- Sc2RuSi2 in C2/m: DFT-r2SCAN axial strain εa (%) at a volume strain of 1% 0.39, percent change in lattice parameter b per 1% change in volume 0.29, % change in c per 1% change in cell volume 0.35
- tapiolite-(Mn) (MnTa2O6): r2SCAN+U axial strain εa (%) at a volume strain of 1% 0.39, % change in c per 1% change in cell volume 0.23
- HgCdTe2 in P-4m2: r2SCAN+rVV10 axial strain εa (%) at a volume strain of 1% 0.33, % change in c per 1% change in cell volume 0.33
- Li2MnF6 in P-3m1: r2SCAN+U axial strain εa (%) at a volume strain of 1% 0.31, % change in c per 1% change in cell volume 0.37
- La3Cr2N6 in I4/mmm: DFT-r2SCAN axial strain εa (%) at a volume strain of 1% 0.32, % change in c per 1% change in cell volume 0.37
- α-Cu2As2O7: DFT-r2SCAN axial strain εa (%) at a volume strain of 1% 0.77, percent change in lattice parameter b per 1% change in volume 0.10, % change in c per 1% change in cell volume 0.32
- SrBPO5 in P3121: DFT-r2SCAN axial strain εa (%) at a volume strain of 1% 0.36, % change in c per 1% change in cell volume 0.28
- Y5NiPb3 in P63/mcm: DFT-r2SCAN axial strain εa (%) at a volume strain of 1% 0.25, % change in c per 1% change in cell volume 0.50
- CrB4 in Immm: DFT-r2SCAN axial strain εa (%) at a volume strain of 1% 0.43, percent change in lattice parameter b per 1% change in volume 0.35, % change in c per 1% change in cell volume 0.22
- Mg3PN in R-3c: DFT-r2SCAN axial strain εa (%) at a volume strain of 1% 0.33, % change in c per 1% change in cell volume 0.35
- YP5 in P21/m: DFT-r2SCAN axial strain εa (%) at a volume strain of 1% 0.46, percent change in lattice parameter b per 1% change in volume 0.21, % change in c per 1% change in cell volume 0.28
- γ-Ag3SI: DFT-r2SCAN axial strain εa (%) at a volume strain of 1% 0.27, % change in c per 1% change in cell volume 0.47
- La5Si3O in I4/mcm: DFT-r2SCAN axial strain εa (%) at a volume strain of 1% 0.35, % change in c per 1% change in cell volume 0.29
- LiNb2O5 in Cmcm: DFT-r2SCAN axial strain εa (%) at a volume strain of 1% 0.13, percent change in lattice parameter b per 1% change in volume 0.44, % change in c per 1% change in cell volume 0.43
- Zr3NiO in Cmcm: DFT-r2SCAN axial strain εa (%) at a volume strain of 1% 0.31, percent change in lattice parameter b per 1% change in volume 0.35, % change in c per 1% change in cell volume 0.34
- MgMnO3 in R-3: r2SCAN+U axial strain εa (%) at a volume strain of 1% 0.29, % change in c per 1% change in cell volume 0.41